Calculated properties

Cd3Mn3S2Se4 in P-3m1
functional: PBEsol
remark: not the ground state
magnetic moment: 13.74 μB per formula unit

Ba2ZnGe3 in Imm2
functional: r2SCAN+rVV10
magnetic moment per formula unit: 0.00 μB

FeNi2 in C2/m
functional: r2SCAN
net magnetic moment: 4.36 μB per formula unit

Cu2NiO3 in I4/mmm
functional: r2SCAN
total spin moment: 0.00 μB/formula unit

Fe5AlSi4 in P4/mmm
functional: PBEsol
net moment: 0.00 μB per formula unit

SnV2O7 in Pa-3
functional: r2SCAN
magnetic moment: 0.00 μB per formula unit

K2AgNbO4 in Pmm2
functional: r2SCAN
total magnetic moment: 0.00 μB/formula unit

Be2W3P4N12 in Cmcm
functional: r2SCAN+rVV10
magnetic moment: 0.00 μB per formula unit

Ga3S in R-3m
functional: r2SCAN+rVV10
net moment: 0.00 μB per formula unit

MgFe2O3 in Immm
functional: r2SCAN
remark: another spin order may be lower
net magnetic moment: 8.00 μB per formula unit

CsBiO2 in C2/c
functional: r2SCAN+rVV10
total spin moment: 0.00 μB/formula unit

Sc3InO6 in R3
functional: r2SCAN+rVV10
net moment per formula unit: 0.00 μB

InTaS2 in P-6m2
functional: r2SCAN+rVV10
net moment per formula unit: 0.00 μB

MnFe7 in Fm-3m
functional: r2SCAN+rVV10
total magnetic moment per formula unit: 23.32 μB

YMo2Fe5Co5 in P-1
functional: r2SCAN
net magnetic moment per formula unit: 19.92 μB

CsZr9Bi6N6 in P31m
functional: r2SCAN
net moment per formula unit: 0.00 μB

lithium iron arsenide (LiFeAs) in P4/nmm
functional: PBE
net moment per formula unit: 0.42 μB

Ta2MoFe in P4/mmm
functional: TM
remark: other calculations of this phase find no net moment
net magnetic moment: 0.50 μB/formula unit

BiCoO2S in Pmm2
functional: rev-vdW-DF2
remark: not the ground state
magnetic moment: 2.35 μB per formula unit

BaSrZr2O6 in Pmc2_1
functional: r2SCAN
net moment per formula unit: 0.00 μB

RhCu in Pm-3m
functional: optB86b-vdW
remark: another spin order may be lower
total magnetic moment: 0.90 μB/formula unit

FeCo5 in P-6m2
functional: r2SCAN
remark: another spin order may be lower
magnetic moment: 11.41 μB/formula unit

TlGaTe2 in I4/mcm
functional: r2SCAN+rVV10
total spin moment: 0.00 μB per formula unit

Li4Co3V(PO4)4 in Pm
functional: r2SCAN+U
total spin moment: 0.00 μB per formula unit

Tc5Si3 in I4/mcm
functional: r2SCAN
magnetic moment: 0.00 μB/formula unit

ZrPd3 in Pm-3m
functional: r2SCAN
total magnetic moment: 0.00 μB per formula unit

Pd3Te8 in R-3
functional: r2SCAN
total magnetic moment per formula unit: 0.00 μB

Fe2NiV6O18 in P-1
functional: PBE+U
remark: another spin order may be lower
total magnetic moment per formula unit: 10.0 μB

MnB4O7 in Pmn21
functional: r2SCAN+U
net moment: 0.00 μB per formula unit

kochkarite (PbBi4Te7)
functional: HSE06+D3
total magnetic moment per formula unit: 0.00 μB

Ba2Sr5Mg in Pbam
functional: r2SCAN
magnetic moment: 0.09 μB per formula unit

Na2Mg2NiGa4Al18Ti2O41 in R3m
functional: r2SCAN
total magnetic moment per formula unit: 0.00 μB